Computed values

rutile manganese(II) fluoride in No. 136 by vdW-DF-cx => cell volume (6 atoms) 78.66 Å³, volume per atom 13.11 Å³
PbSCl in C2/m by r²SCAN+rVV10 => cell volume (Z = 4) 332.4 Å³
K2PbIn2O6 in C2/m by r²SCAN => cell volume (Z = 2) 353.5 Å³
Sr2Pd3Zn4Ga in P-4m2 by r²SCAN => cell volume (10 atoms) 198.9 Å³
ordered Ta$_{0.5}$Nb$_{0.5}$As$_2$ in No. 1 by r²SCAN => cell volume (6 atoms) 108.8 Å³
MnSc$_4$AlNb$_6$O$_{24}$ in No. 2 by r²SCAN => cell volume (Z = 2) 811.4 Å³, volume per atom 11.27 Å³
Be3Sn in P-6m2 by r²SCAN => cell volume (4 atoms) 57.12 Å³
Hf8CN4 in R-3m by r²SCAN => cell volume (hexagonal axes, 39 atoms) 562.0 Å³
Mg-Y-Ag compound MgY$_2$Ag in No. 225 by r²SCAN => cell volume (16 atoms) 410.4 Å³, volume per atom 25.65 Å³
Co3B in Pnma by SevenNet-l3i5 (machine-learned potential) => cell volume (16 atoms) 150.3 Å³, volume per atom 9.396 Å³
indium monosulfide in No. 139 by r²SCAN => cell volume (8 atoms) 232.5 Å³
Cu4Ge2SeSTe4 in Cm by r²SCAN => cell volume 585.4 Å³, number of formula units Z 2, volume per atom 24.39 Å³
SrSe2 in C2/c by HSE => cell volume (Z = 4) 353.6 Å³
iron phosphate in No. 2 by r²SCAN+U+rVV10 => cell volume (Z = 2) 147.4 Å³
TiFe4P12 in Im-3 by r²SCAN => cell volume 458.3 Å³, number of atoms in the cell 34
PtLiKF6 in P312, no. 149 by r²SCAN+SOC => cell volume (Z = 1) 138.2 Å³
GaInN2 in P3m1 by revPBE => cell volume (4 atoms) 57.01 Å³
LiSr$_2$OsN$_4$ (lithium strontium osmium nitride) in No. 11 by r²SCAN => cell volume (Z = 2) 237.0 Å³
Fe-Rh-Ir compound Fe$_2$RhIr$_3$ in No. 63 by r²SCAN => cell volume (24 atoms) 325.9 Å³
Ti$_2$SbTe$_2$ in No. 194 by r²SCAN+rVV10 => cell volume 252.6 Å³, number of atoms in the cell 10
Ba$_2$In$_2$Te$_3$ (barium indium telluride) in No. 166 by r²SCAN+rVV10 => cell volume (hexagonal axes, 21 atoms) 799.3 Å³
Na2Be2O3 in P21/c by GGA-PBEsol => cell volume 125.6 Å³, number of atoms in the cell 14, volume per atom 8.970 Å³
Ti$_4$W$_2$CN in No. 164 by SevenNet-0 (machine-learned potential) => cell volume 106.5 Å³, number of atoms in the cell 8, volume per atom 13.31 Å³
palladium trifluoride in No. 167 by rMS-RPBEl => cell volume (hexagonal axes, Z = 6) 355.8 Å³, volume per atom 14.82 Å³